Simulation summary

1. Sc8CSe4S3 (R-3m, No. 166): r²SCAN (remark: metallic, and in good metals electrons carry most of the heat) Pugh's ratio B/G 1.48, longitudinal wave velocity 6.54 km s⁻¹, transverse sound velocity 3.89 km s⁻¹, mean sound velocity vm 4.31 km s⁻¹, Debye temperature θD 486 K, κL,min 1.1 W m⁻¹ K⁻¹
2. NaFeF3 (Pnma, No. 62): r2SCAN+U Pugh's ratio B/G 2.81, longitudinal wave velocity 5.30 km s⁻¹, transverse sound velocity 2.60 km s⁻¹, mean sound velocity vm 2.92 km s⁻¹, Debye temperature θD 379 K, κL,min 1.1 W m⁻¹ K⁻¹
3. L21 Ru2VGe: r²SCAN Pugh's ratio B/G 2.16, longitudinal wave velocity 6.43 km s⁻¹, transverse sound velocity 3.44 km s⁻¹, mean sound velocity vm 3.85 km s⁻¹, Debye temperature θD 482 K, κL,min 1.3 W m⁻¹ K⁻¹
4. NbRhIrZn (I-4m2, No. 119): r²SCAN (remark: metallic, and in good metals electrons carry most of the heat) Pugh's ratio B/G 2.64, longitudinal wave velocity 5.35 km s⁻¹, transverse sound velocity 2.69 km s⁻¹, mean sound velocity vm 3.01 km s⁻¹, Debye temperature θD 366 K, κL,min 0.99 W m⁻¹ K⁻¹
5. Y2RhCu (P2_1/m, No. 11): r²SCAN (remark: metallic, and in good metals electrons carry most of the heat) Pugh's ratio B/G 3.57, longitudinal wave velocity 4.11 km s⁻¹, transverse sound velocity 1.86 km s⁻¹, mean sound velocity vm 2.09 km s⁻¹, Debye temperature θD 225 K, κL,min 0.57 W m⁻¹ K⁻¹
6. Mg6IrPt2 (P-3m1, No. 164): r²SCAN (remark: metallic, and in good metals electrons carry most of the heat) Pugh's ratio B/G 2.86, longitudinal wave velocity 3.98 km s⁻¹, transverse sound velocity 1.94 km s⁻¹, mean sound velocity vm 2.18 km s⁻¹, Debye temperature θD 254 K, κL,min 0.67 W m⁻¹ K⁻¹
7. SrAu6Ga (R-3m, No. 166): r²SCAN (remark: metallic, and in good metals electrons carry most of the heat) Pugh's ratio B/G 6.55, longitudinal wave velocity 2.95 km s⁻¹, transverse sound velocity 1.05 km s⁻¹, mean sound velocity vm 1.19 km s⁻¹, Debye temperature θD 127 K, κL,min 0.36 W m⁻¹ K⁻¹
8. FeMo2Se4 (P-1, No. 2): r²SCAN Pugh's ratio B/G 1.57, longitudinal wave velocity 3.82 km s⁻¹, transverse sound velocity 2.24 km s⁻¹, mean sound velocity vm 2.49 km s⁻¹, Debye temperature θD 269 K, κL,min 0.61 W m⁻¹ K⁻¹
9. SrPd2AuGe (P4/nmm, No. 129): r²SCAN (remark: metallic, and in good metals electrons carry most of the heat) Pugh's ratio B/G 2.32, longitudinal wave velocity 4.00 km s⁻¹, transverse sound velocity 2.09 km s⁻¹, mean sound velocity vm 2.34 km s⁻¹, Debye temperature θD 255 K, κL,min 0.61 W m⁻¹ K⁻¹
10. Mg2MnSbO6 (P2_1/m, No. 11): r2SCAN+U Pugh's ratio B/G 2.06, longitudinal wave velocity 7.33 km s⁻¹, transverse sound velocity 3.98 km s⁻¹, mean sound velocity vm 4.44 km s⁻¹, Debye temperature θD 605 K, κL,min 1.8 W m⁻¹ K⁻¹
11. Tl (Im-3m, No. 229): r²SCAN (remark: metallic, and in good metals electrons carry most of the heat) Pugh's ratio B/G 4.81, longitudinal wave velocity 1.91 km s⁻¹, transverse sound velocity 0.77 km s⁻¹, mean sound velocity vm 0.87 km s⁻¹, Debye temperature θD 84 K, κL,min 0.20 W m⁻¹ K⁻¹ [observed: Tl (P63/mmc): transverse speed of sound = 480 m/s; Tl (hcp, P63/mmc): longitudinal speed of sound = 1630 m/s, Debye temperature = 78 K]
12. Tl4PbSe3 (I4/mcm): r2SCAN+rVV10 Pugh's ratio B/G 2.12, longitudinal wave velocity 2.62 km s⁻¹, transverse sound velocity 1.41 km s⁻¹, mean sound velocity vm 1.57 km s⁻¹, Debye temperature θD 154 K, κL,min 0.33 W m⁻¹ K⁻¹
13. Pd4Al3Ge (R3, No. 146): r²SCAN (remark: metallic, and in good metals electrons carry most of the heat) Pugh's ratio B/G 2.31, longitudinal wave velocity 5.55 km s⁻¹, transverse sound velocity 2.91 km s⁻¹, mean sound velocity vm 3.26 km s⁻¹, Debye temperature θD 397 K, κL,min 1.1 W m⁻¹ K⁻¹
14. Ca9In4 (I4/m, No. 87): r²SCAN (remark: metallic, and in good metals electrons carry most of the heat) Pugh's ratio B/G 2.27, longitudinal wave velocity 3.77 km s⁻¹, transverse sound velocity 1.99 km s⁻¹, mean sound velocity vm 2.22 km s⁻¹, Debye temperature θD 206 K, κL,min 0.42 W m⁻¹ K⁻¹
15. Zr6MoIn (R-3): r²SCAN (remark: metallic, and in good metals electrons carry most of the heat) Pugh's ratio B/G 2.27, longitudinal wave velocity 4.65 km s⁻¹, transverse sound velocity 2.45 km s⁻¹, mean sound velocity vm 2.74 km s⁻¹, Debye temperature θD 291 K, κL,min 0.68 W m⁻¹ K⁻¹
16. Ti2CoZn (P4/mmm, No. 123): r²SCAN (remark: metallic, and in good metals electrons carry most of the heat) Pugh's ratio B/G 2.01, longitudinal wave velocity 5.98 km s⁻¹, transverse sound velocity 3.27 km s⁻¹, mean sound velocity vm 3.65 km s⁻¹, Debye temperature θD 447 K, κL,min 1.2 W m⁻¹ K⁻¹
17. Cu2Au5Zn (I4/mmm, No. 139): r²SCAN (remark: metallic, and in good metals electrons carry most of the heat) Pugh's ratio B/G 6.27, longitudinal wave velocity 3.43 km s⁻¹, transverse sound velocity 1.24 km s⁻¹, mean sound velocity vm 1.41 km s⁻¹, Debye temperature θD 168 K, κL,min 0.52 W m⁻¹ K⁻¹
18. CuTe (P-3m1, No. 164): r2SCAN+rVV10 (remark: metallic, and in good metals electrons carry most of the heat) Pugh's ratio B/G 2.71, longitudinal wave velocity 2.71 km s⁻¹, transverse sound velocity 1.35 km s⁻¹, mean sound velocity vm 1.51 km s⁻¹, Debye temperature θD 157 K, κL,min 0.37 W m⁻¹ K⁻¹
19. Ga2Se2S (Imm2, No. 44): r2SCAN+rVV10 Pugh's ratio B/G 1.56, longitudinal wave velocity 3.90 km s⁻¹, transverse sound velocity 2.29 km s⁻¹, mean sound velocity vm 2.54 km s⁻¹, Debye temperature θD 264 K, κL,min 0.57 W m⁻¹ K⁻¹
20. Sr2Pd4Ga3Bi (P-4m2, No. 115): r²SCAN (remark: metallic, and in good metals electrons carry most of the heat) Pugh's ratio B/G 3.97, longitudinal wave velocity 3.73 km s⁻¹, transverse sound velocity 1.62 km s⁻¹, mean sound velocity vm 1.83 km s⁻¹, Debye temperature θD 197 K, κL,min 0.51 W m⁻¹ K⁻¹
21. Cu6GeMoS8 (P63mc): r²SCAN Pugh's ratio B/G 2.31, longitudinal wave velocity 4.86 km s⁻¹, transverse sound velocity 2.54 km s⁻¹, mean sound velocity vm 2.85 km s⁻¹, Debye temperature θD 319 K, κL,min 0.78 W m⁻¹ K⁻¹
22. Sr2Cu(PO4)2 (C2/m, No. 12): r²SCAN Pugh's ratio B/G 2.36, longitudinal wave velocity 5.47 km s⁻¹, transverse sound velocity 2.85 km s⁻¹, mean sound velocity vm 3.19 km s⁻¹, Debye temperature θD 392 K, κL,min 1.1 W m⁻¹ K⁻¹
23. NaAsF6 (Fm-3m, No. 225): r²SCAN Pugh's ratio B/G 2.43, longitudinal wave velocity 3.82 km s⁻¹, transverse sound velocity 1.97 km s⁻¹, mean sound velocity vm 2.20 km s⁻¹, Debye temperature θD 260 K, κL,min 0.68 W m⁻¹ K⁻¹
24. NaFeAs (P4/nmm): r²SCAN Pugh's ratio B/G 1.51, longitudinal wave velocity 4.43 km s⁻¹, transverse sound velocity 2.63 km s⁻¹, mean sound velocity vm 2.91 km s⁻¹, Debye temperature θD 325 K, κL,min 0.76 W m⁻¹ K⁻¹